Simulation summary

[PBEsol, harmonic] KNa3O2 (Pn-3m): ω_upper/ω_lower for the first phonon band gap (PBEsol, 1 if none) = 1.18, ZPE (PBEsol) = 36.5 meV/atom, vibrational entropy at 298 K (PBEsol) = 182.4 J/(mol K), constant-volume heat capacity at 298 K (PBEsol, harmonic approximation) = 137.4 J/(mol K)
[PBEsol, harmonic, at constant volume] KMo3Te3 (P6_3/m): constant-volume heat capacity at 298 K (PBEsol, harmonic approximation) = 165.9 J/(mol K)
[PBEsol, quasi-harmonic to first order, at constant pressure, with the electrons' part, if any] K4BaP2 (R3m): constant-pressure heat capacity at 300 K calculated with PBEsol = 177.1 J/(mol K)
[PBEsol, quasi-harmonic to first order, at constant pressure] TaRuSb (F-43m): constant-pressure heat capacity at 300 K calculated with PBEsol = 71.1 J/(mol K)